formula & symmetry & case & theory & result \\
\hline
tetragonal Be$_{3}$ZnSe$_{4}$ & P$\bar{4}$m2, tetragonal & carriers: holes & PBEsol, with HSE06's band energies & hole mobility μ$_{h}$ along the most favorable axis, calculated with full matrix elements 160 cm² V⁻¹ s⁻¹; μ$_{h}$ ⊥ c (tetragonal, trigonal or hexagonal) 160 cm² V⁻¹ s⁻¹; hole mobility μ$_{h}$ along the tetragonal, trigonal or hexagonal c axis 140 cm² V⁻¹ s⁻¹; product of the hole mobility and the 3/2 power of the relative DOS effective mass 59 cm² V⁻¹ s⁻¹; τ$_{m}$ (holes) 55 fs; magnitude of the thermoelectric power α for hole doping of 10¹⁸ cm⁻³ within that model 380 μV/K \\
cubic silver iodide (AgI) & F$\bar{4}$3m, cubic & carriers: holes & PBEsol, with HSE06's band energies & hole mobility μ$_{h}$ along the most favorable axis, calculated with full matrix elements 43 cm² V⁻¹ s⁻¹; product of the hole mobility and the 3/2 power of the relative DOS effective mass 50 cm² V⁻¹ s⁻¹; τ$_{m}$ (holes) 18 fs; magnitude of the thermoelectric power α for hole doping of 10¹⁸ cm⁻³ within that model 510 μV/K; percentage of hole resistivity due to acoustic phonon scattering (rounded to the nearest 5%) 5 %; HSE06 valence-band density-of-states mass 1.11 m0 \\